Computed values

PET-OMat-S (machine-learned potential) gives rhombohedral V5Mo2 [#166] (lattice fixed to that of Nb5Mo2) a min. optical phonon freq. at Γ (imag. as negative) of 98.27 cm-1. r²SCAN gives orthorhombic TiNiRuZn [#47] an imaginary part of the dielectric constant due to interband transitions at 3 eV of 23 and an imaginary part of the dielectric constant due to interband transitions at 5 eV of 8.4. PET-OMat-S (machine-learned potential) gives a (001)-oriented orthorhombic NbVSi surface [#62] (slab thickness = 7.9 Å) a surface formation energy of 2.66 J/m2. r²SCAN predicts that MnInTiSe3 [P21/m] (remark: With all its spins parallel, the crystal lies 27 meV per spin above this order in r2SCAN, which is far less than in the model. So its spins don't follow the model, and none of these values can be relied on) has an AFM–PM transition temperature TN of 207 K, a mean-field ordering temperature of 595 K, a Curie–Weiss temperature of -379 K, a magnon energy bandwidth of 346 meV and a maximum magnon velocity of 29 km/s. HSE06 with spin–orbit coupling gives half-Heusler ScRhTe a thermoelectric power of the undoped crystal at 600 K of 214 μV/K and a thermoelectric power of the undoped crystal at 900 K of 125 μV/K. PBE0 predicts that a Ga–N defect pair (Ga(In)–N(O)) in bixbyite indium(III) oxide [#206] has a pairing energy ((Ga(In)–N(O))^{3+} from Ga(In)^{0} + N(O)^{3+}, > 0 is attractive) of 0.94 eV, a pairing energy ((Ga(In)–N(O))^{2+} from Ga(In)^{0} + N(O)^{2+}, > 0 is attractive) of 1.00 eV, a pairing energy ((Ga(In)–N(O))^{+} from Ga(In)^{0} + N(O)^{+}, > 0 is attractive) of 0.60 eV, a pairing energy ((Ga(In)–N(O))^{0} from Ga(In)^{0} + N(O)^{0}, > 0 is attractive) of 0.11 eV and a pairing energy ((Ga(In)–N(O))^{-} from Ga(In)^{0} + N(O)^{-}, > 0 is attractive) of -0.02 eV. HSE06 with spin–orbit coupling gives conduction electrons in CuAu-ordered copper aluminum sulfide a thermopower S with 1e+18 carriers/cm³ at 600 K of -438 μV/K, a thermopower S with 1e+19 carriers/cm³ at 600 K of -252 μV/K, a thermopower S with 1e+20 carriers/cm³ at 600 K of -134 μV/K and a thermopower S with 1e+21 carriers/cm³ at 600 K of -77 μV/K. r²SCAN predicts that a (100)-oriented cubic Ru2TiGe surface [#225] has a work function of 3.49 eV.